crystal; space group; functional; remark; d16 (SHG) [pm/V]; d14 (SHG) [pm/V]; d22 (SHG) [pm/V]; d23 (SHG) [pm/V]
CdPSb; C2; r2SCAN meta-GGA; signs depend on the cell's orientation; -51.8; -29.6; 27.2; 20.1